First-principles data

1. NaLiAg₂I₄ (space group I4̄, no. 82): HSE06 calculated direct gap E_g^dir 3.65 eV, calculated band gap with SOC 3.36 eV, calculated lowest direct bandgap including spin-orbit interaction 3.36 eV
2. LaRhWO6 (space group C2/m): r²SCAN+U formation energy per atom -2.38 eV atom⁻¹
3. LiZnCdGaSe₄ (space group I4̄, no. 82), +0.75% biaxial strain in the (110) plane: B1WC calculated E_g^dir 2.357 eV
4. Ag₂Cu₂TiS₄ (space group I4̄2m, no. 121), at 300 K: r2SCAN force from third-order IFCs as % of that from second-order IFCs at classical thermal displacements 21, percentage contribution of four-phonon processes to the scattering of heat-carrying phonons 18, percent of lattice heat conduction due to interband phonon tunneling 21
5. MnCo (space group Pm3̄m, no. 221): r2SCAN volume 11.5 Å^3/atom
6. NiRh₂Pd (space group P4/mmm, no. 123): r2SCAN average volume of nickel atoms by Bader partitioning 10.5 Å3, average volume of rhodium atoms by Bader partitioning 14.6 Å3, average volume of palladium atoms by Bader partitioning 14.4 Å3
7. Ca₃SbP (space group Cmcm, no. 63): r²SCAN+rVV10 average volume of calcium atoms by Bader partitioning 16.0 Å3, average volume of antimony atoms by Bader partitioning 56.2 Å3, average volume of phosphorus atoms by Bader partitioning 44.3 Å3
8. ScPt₆Sb (space group P4/mmm, no. 123): r2SCAN abs(C_Q) for Sb 42.0 MHz, maximum antimony nuclear quadrupole resonance (NQR) frequency 12.6 MHz
9. Sr₃Au₁₁ (space group Immm, no. 71): r2SCAN ħω_p 3.99 eV, root-mean-square Fermi velocity 7.43 ×10⁵ m/s, resistivity–mean free path product (ρλ) 24.9 ×10⁻¹⁶ Ω m², smallest principal plasma frequency 3.41 eV, ħω_p (max) 4.90 eV, ρλ along the most favorable axis 17.1 ×10⁻¹⁶ Ω m²
10. MoInO₄ (space group Cmmm, no. 65): PET-OMat-S (machine-learned potential) volume 12.5 Å^3/atom
11. Ca₄RhPd₂ (space group R3̄m, no. 166): r2SCAN maximum ρλ over the transport axes 35.8 ×10⁻¹⁶ Ω m²
12. Y₃Ag₃ZrTe₈ (space group R3̄m, no. 166): r²SCAN+rVV10 EFG tensor eigenvalue V_zz for Ag 0.40 ×10²¹ V/m², electric field gradient asymmetry η at the silver nucleus 0.24, EFG tensor eigenvalue V_zz for Y 0.43 ×10²¹ V/m², electric field gradient asymmetry η at the yttrium nucleus 0.38, EFG tensor eigenvalue V_zz for Zr -1.61 ×10²¹ V/m², electric field gradient asymmetry η at the zirconium nucleus 0.00
13. Ca₃Ga₂As₄ (space group C2/c, no. 15): r²SCAN0 calculated E_g^dir 2.293 eV
14. Hf₃Pd₃Sb₄ (space group I4̄3d, no. 220): r2SCAN bandgap pressure coefficient α_P -0.2 meV/GPa, calculated change in band gap per unit volumetric strain 0.03 eV, calculated volume deformation potential of the minimum direct band gap -0.99 eV, bulk modulus B 129 GPa
15. Hf₀.₃₉Zr₀.₃₆La₀.₂₅O₀.₉₃₈N₀.₆₂₅ glass: r²SCAN+rVV10 (remark: a learned potential made the glass) amorphous limit of thermal conductivity (Cahill–Pohl) at 300 K 0.87 W m⁻¹ K⁻¹, Cahill–Pohl κ_min(T → ∞) 0.96 W m⁻¹ K⁻¹, longitudinal acoustic (LA) sound velocity v_LA 4.97 km s⁻¹, transverse speed of sound 2.61 km s⁻¹
16. Ba₂LaNbO₆ (space group C2/m, no. 12), F_O defect, site 4i at 0.27 0 0.2: r²SCAN with HSE06 band edges (remark: further charges may be stable) E_ZPL (hole capture, initial charge 0) 4.22 eV, relaxation energy for hole capture in charge state 0 0.88 eV, mean phonon energy E_ph for capture of a hole by the 0 charge state 81 meV, Huang–Rhys factor (lower bound) for hole capture in the 0 charge state 11.0, classical hole capture barrier (q = 0) 3.14 eV, free-to-bound emission peak (radiative hole capture, initial q = 0) 3.33 eV